| Formula | Symmetry | Theory | Hyperbolic window width [eV] | Mean imaginary part of the interband dielectric function from 800 to 2500 nm |
|---|---|---|---|---|
| MgPd2Bi intermetallic | P4/mmm, no. 123 | r2SCAN | 0.00 | 36 |